DFT results

| formula | space group | measured | functional | remark | result |
|---|---|---|---|---|---|
| Al₄SbAs₃ | #215 | - | PBEsol | - | ΔH_f -0.33 eV atom⁻¹ |
| La2YTaO7 | Cmcm | - | r2SCAN | - | mean Bader atomic volume of lanthanum 18.0 Å3; mean Bader atomic volume of yttrium 13.6 Å3; mean Bader atomic volume of tantalum 9.1 Å3; mean Bader atomic volume of oxygen 14.6 Å3 |
| AuPS₂ | #6 | - | PBEsol+D3 | doubtful | direction-averaged hole mass m_h (harmonic mean) 0.862 m_e |
| Ca₂LaSbN | #123 | - | r2SCAN | - | elastic modulus c11 119 GPa; elastic modulus c12 42.1 GPa; elastic modulus c13 36.2 GPa; elastic modulus c33 146 GPa; elastic modulus c44 40.5 GPa; elastic modulus c66 59.3 GPa |
| Ti₂Ni₂Si | #71 | - | PBEsol | - | minimum optical phonon frequency ω_min at the Γ point (imaginary modes negative) 148.5 1/cm |
| InSn₂ | #139 | - | PBEsol | - | theoretical band gap E_g 0.00 eV |
| Rb₂Ni(SO₄)₂·6H₂O | #14 | - | r²SCAN+U | - | pressure coefficient of the band gap dE_g/dP 57.8 meV/GPa; theoretical dE_g/d ln V -1.64 eV; theoretical direct-gap volume deformation potential a_V -3.77 eV; d ln M/d ln V -0.02; bulk modulus of elasticity 28.3 GPa |
| CuZn2AlTe4 | I-42m | - | HSE06 | - | theoretical smallest direct gap 2.26 eV |
| ScZrFe₁₀ | #47 | - | r²SCAN+SOC | - | magnetocrystalline anisotropy coefficient 0.0093 MJ/m³; magnetocrystalline anisotropy energy 0.0010 meV per magnetic atom; spin magnetization μ₀M 1.59 T |
| KNbS₂ | #194 | - | r2SCAN | - | static dielectric constant ε_0 11.6 |
| C₈H₂O₄F₄·2H₂O | #14 | - | r²SCAN+rVV10 | - | number of 2p electrons per fluorine atom in filled states 5.2; occupied F 2p band center relative to the valence band maximum -5.94 eV |
| Mn2O3 | Pbca | cohesive energy 4.686 eV per atom (rhombic, 0 K) | r²SCAN+rVV10 | - | cohesive energy (E_c) 5.22 eV atom⁻¹ |
| CoRh₃Zn₂ | #123 | - | r2SCAN | - | number of 3d electrons per cobalt atom in filled states 7.4; centroid of the occupied Co 3d PDOS (E_F = 0) -3.74 eV; number of 4d electrons per rhodium atom in filled states 8.6; centroid of the occupied Rh 4d PDOS (E_F = 0) -2.42 eV; number of 3d electrons per zinc atom in filled states 10; centroid of the occupied Zn 3d PDOS (E_F = 0) -6.90 eV |
| Fe2PtO | C2 | - | r2SCAN | - | (ρλ)_max (worst transport axis) 44.0 ×10⁻¹⁶ Ω m²; transport spin polarisation 41 % |
| C13H17I2N5O2Pt | P-1 | - | LDA | doubtful: it includes the strain energy of another functional's geometry | ΔH_f -0.28 eV atom⁻¹ |
| Y₂Mn₃OsSi₄ | #115 | - | PBEsol+DMFT | - | maximum PM-phase persistent d-shell moment 2.496 μB; highest instantaneous on-site magnetic moment of the d electrons 2.884 μB |